Calculated properties

Within r²SCAN, HfFe2Si2 [Pbcm] is found to have an energy above hull (E<sub>hull</sub>) of 0.0 meV per atom, a cohesive energy of 5.54 eV/atom, a N(E<sub>F</sub>) of 0.49 per eV per atom, a bare Sommerfeld coefficient of 5.70 mJ/(mol K²), a D<sub>calc</sub> of 8.75 g/cc and a formation energy per atom including spin-orbit coupling of -0.536 eV/atom.

SrCa<sub>3</sub>Pd [Pm-3m] was studied in r²SCAN, where its energy above hull (E<sub>hull</sub>) equals 30 meV per atom, its cohesive energy equals 2.74 eV/atom, its N(E<sub>F</sub>) equals 0.49 per eV per atom, its bare Sommerfeld coefficient equals 5.75 mJ/(mol K²) and its D<sub>calc</sub> equals 2.74 g/cc.

Within r²SCAN, ScNiAs2 [I4/mmm] is found to have an energy above hull (E<sub>hull</sub>) of 140 meV per atom, a cohesive energy of 4.41 eV/atom, a N(E<sub>F</sub>) of 0.51 per eV per atom, a bare Sommerfeld coefficient of 4.76 mJ/(mol K²) and a D<sub>calc</sub> of 6.41 g/cc.

Ca<sub>2</sub>Pd<sub>3</sub>AgAl<sub>4</sub> [P-4m2] was studied in r²SCAN, where its energy above hull (E<sub>hull</sub>) equals 76 meV per atom, its cohesive energy equals 4.03 eV/atom, its N(E<sub>F</sub>) equals 0.48 per eV per atom, its bare Sommerfeld coefficient equals 11.2 mJ/(mol K²) and its D<sub>calc</sub> equals 5.29 g/cc.

Within r²SCAN, Sc<sub>3</sub>Ni<sub>2</sub>Ga<sub>7</sub> [Cmmm] is found to have an energy above hull (E<sub>hull</sub>) of 52 meV per atom, a cohesive energy of 4.02 eV/atom, a N(E<sub>F</sub>) of 0.45 per eV per atom, a bare Sommerfeld coefficient of 12.6 mJ/(mol K²) and a D<sub>calc</sub> of 6.18 g/cc.

Ti<sub>5</sub>Ge<sub>4</sub> [Pnma] was studied in r²SCAN, where its energy above hull (E<sub>hull</sub>) equals 0.0 meV per atom, its cohesive energy equals 5.06 eV/atom, its N(E<sub>F</sub>) equals 0.52 per eV per atom, its bare Sommerfeld coefficient equals 10.98 mJ/(mol K²) and its D<sub>calc</sub> equals 6.12 g/cc.

Cr2Te2IBr [Pmm2] was studied in r2SCAN+rVV10, where its energy above hull (E<sub>hull</sub>) equals 24 meV per atom, its cohesive energy equals 3.19 eV/atom, its N(E<sub>F</sub>) equals 0.17 per eV per atom, its bare Sommerfeld coefficient equals 2.34 mJ/(mol K²), its D<sub>calc</sub> equals 5.55 g/cc and its formation energy per atom including spin-orbit coupling equals -0.611 eV/atom.

Y<sub>11</sub>Rh<sub>4</sub>Zn<sub>9</sub> [Cmmm] was studied in r²SCAN, where its energy above hull (E<sub>hull</sub>) equals 27 meV per atom, its cohesive energy equals 3.90 eV/atom, its N(E<sub>F</sub>) equals 0.55 per eV per atom, its bare Sommerfeld coefficient equals 31.4 mJ/(mol K²) and its D<sub>calc</sub> equals 6.38 g/cc.

CrCoP2 [P21/m] was studied in r²SCAN, where its energy above hull (E<sub>hull</sub>) equals 58 meV per atom, its cohesive energy equals 4.23 eV/atom, its N(E<sub>F</sub>) equals 0.54 per eV per atom, its bare Sommerfeld coefficient equals 5.08 mJ/(mol K²) and its D<sub>calc</sub> equals 5.55 g/cc.

Within r²SCAN, LaYRh<sub>2</sub>In<sub>4</sub> [Amm2] is found to have an energy above hull (E<sub>hull</sub>) of 7 meV per atom, a cohesive energy of 4.31 eV/atom, a N(E<sub>F</sub>) of 0.44 per eV per atom, a bare Sommerfeld coefficient of 8.24 mJ/(mol K²) and a D<sub>calc</sub> of 8.25 g/cc.

Within r²SCAN, Hf<sub>2</sub>Zr<sub>2</sub>Pd [C2/m] is found to have an energy above hull (E<sub>hull</sub>) of 81 meV per atom, a cohesive energy of 5.88 eV/atom, a N(E<sub>F</sub>) of 0.91 per eV per atom, a bare Sommerfeld coefficient of 10.70 mJ/(mol K²), a D<sub>calc</sub> of 10.34 g/cc and a formation energy per atom including spin-orbit coupling of -0.239 eV/atom.

CuCr<sub>4</sub>SnSe<sub>8</sub> [F-43m] was studied in r²SCAN, where its energy above hull (E<sub>hull</sub>) equals 19 meV per atom, its cohesive energy equals 3.65 eV/atom, its N(E<sub>F</sub>) equals 0.28 per eV per atom, its bare Sommerfeld coefficient equals 9.2 mJ/(mol K²), its D<sub>calc</sub> equals 5.54 g/cc and its formation energy per atom including spin-orbit coupling equals -0.696 eV/atom.